Task: estimate the GGA-PBEsol result for CrRb2H5 (space group P4/mmm) (remark: not the ground state).
Answer: unit-cell volume (8 atoms) 139.7 Å³ and volume per atom 17.47 Å³

Q: What does r²SCAN give for elemental gallium-II (space group I-43d)?
A: The volume of the conventional unit cell (12 atoms) is 215.0 Å³.